Q: What does r2SCAN give for Mg₂HgGe [No. 225]?
A: The unit cell volume is 317.8 Å³ and the number of formula units Z is 4.

Q: What does HSE06 give for Sr₃AuN [No. 221]?
A: The volume of the unit cell (Z = 1) is 139.0 Å³.

Task: estimate the r2SCAN result for Y₂InGaS₆ [No. 187].
Answer: cell volume 237.4 Å³ and number of atoms in the cell 10

Q: What does PET-MAD-S 1.6 (machine-learned potential) give for Ti₂IrPtSi₄ [No. 6]?
A: The conventional cell volume is 116.4 Å³ and the number of atoms in the cell is 8.

Q: What does r2SCAN give for TaW3N4 [P-6m2]?
A: The cell volume (8 atoms) is 82.62 Å³.

Q: What does r2SCAN give for Cs₄Ag₂AsBi [No. 38]?
A: The cell volume V (Z = 2) is 654.1 Å³ and the volume per atom is 40.88 Å³.

Q: What does SG4 give for Na₂InGaTe₄ [No. 25]?
A: The unit cell volume is 285.1 Å³ and the number of atoms in the cell is 8.

Q: What does SevenNet-0+D3(BJ) (machine-learned potential) give for SrLi₂Se₂ [No. 141]?
A: The volume of the unit cell is 488.9 Å³ and the number of atoms in the cell is 20.

Task: estimate the r2SCAN result for Zr₃Mo₃C₂N₄ [No. 164].
Answer: unit cell volume (12 atoms) 139.7 Å³

Q: What does r2SCAN give for Mn₁₃Fe₂ [No. 113]?
A: The volume of the conventional unit cell is 410.1 Å³ and the number of formula units Z is 2.

Q: What does r2SCAN give for rutile GeO₂ [No. 136]?
A: The unit cell volume is 56.06 Å³ and the number of atoms in the cell is 6.

Task: estimate the r2SCAN+U result for LaNiB₃O₇ [No. 67].
Answer: unit-cell volume (48 atoms) 438.2 Å³

Task: estimate the PET-OMAD-S (machine-learned potential) result for wurtzite InAs [No. 186].
Answer: unit-cell volume 113.1 Å³ and number of formula units Z 2

Task: estimate the r2SCAN result for CdZn2SeTe2 [Imm2].
Answer: volume of the conventional unit cell 343.3 Å³ and number of atoms in the cell 12

Task: estimate the optPBE-vdW result for SnSe [No. 166].
Answer: unit cell volume (hexagonal axes, 12 atoms) 371.5 Å³

Q: What does r2SCAN+rVV10 give for SrThP₂ [No. 166]?
A: The cell volume V (hexagonal axes) is 329.6 Å³, the number of atoms in the cell is 12 and the volume per atom is 27.47 Å³.

Task: estimate the PET-OMAD-S (machine-learned potential) result for Ti4Mn2Rh4Au2Al3Ga [Fmm2].
Answer: unit-cell volume 889.7 Å³ and number of formula units Z 4

Task: estimate the r2SCAN result for Zn4SSe3 [I-42m].
Answer: volume of the conventional unit cell 350.4 Å³, number of formula units Z 2 and volume per atom 21.90 Å³

Q: What does SOGGA11 give for Mn₉SiGe₂ [No. 164]?
A: The unit-cell volume (12 atoms) is 151.6 Å³ and the volume per atom is 12.63 Å³.

Task: estimate the PBEsol result for ordered HgS₀.₅Se₀.₅ [No. 156].
Answer: cell volume 109.0 Å³ and number of atoms in the cell 4

Task: estimate the r2SCAN result for NaAgCl₂ [No. 164].
Answer: conventional cell volume 258.5 Å³ and number of atoms in the cell 12

Q: What does SevenNet-0 (machine-learned potential) give for Ta3Mo5 [I4/mmm]?
A: The volume of the conventional unit cell is 267.3 Å³ and the number of formula units Z is 2.

Task: estimate the r2SCAN result for MgAg₂Sb [No. 123].
Answer: unit-cell volume (Z = 1) 79.52 Å³ and volume per atom 19.88 Å³

Q: What does r2SCAN give for CaAgAs₂ [No. 129] (remark: doubtful: it relaxed to a cell whose proportions differ from the given one's by over 8%)?
A: The conventional cell volume (8 atoms) is 173.4 Å³ and the volume per atom is 21.68 Å³.